Computed values

- SnSi5C2 (Cm): DFT (r2SCAN) volume of the unit cell (16 atoms) 261.6 Å³
- KLaTi2O6 (Fm-3m): DFT-PBE volume of the unit cell 487.1 Å³, number of atoms in the cell 40
- HfRh6Al5 (Cmmm): DFT (r2SCAN) volume of the unit cell (24 atoms) 334.8 Å³
- Y3Zn (P4/mmm): optB86b-vdW volume of the unit cell 107.3 Å³, number of atoms in the cell 4
- Nb2N (P42/mnm): PET-OMAD-S (machine-learned potential) volume of the unit cell (6 atoms) 80.64 Å³
- MgZn2Se3 (P63mc): DFT (r2SCAN) volume of the unit cell (Z = 2) 287.0 Å³
- MgV2O6 (C2/c): r²SCAN+rVV10 volume of the unit cell (Z = 4) 477.4 Å³
- Fe5Co6Al (C2/m): DFT (r2SCAN) volume of the unit cell (24 atoms) 274.9 Å³, volume per atom 11.46 Å³
- Cr5MoGe2 (P-4m2): DFT-PBEsol volume of the unit cell (Z = 1) 97.61 Å³
- PdAu5 (Cmmm): DFT (r2SCAN) volume of the unit cell (Z = 2) 204.7 Å³, volume per atom 17.06 Å³
- Mg5MnPt6 (Immm): HSE12 (remark: not the ground state) volume of the unit cell (24 atoms) 370.1 Å³, volume per atom 15.42 Å³
- KTlF4 (P21/m): DFT (r2SCAN) volume of the unit cell (12 atoms) 166.0 Å³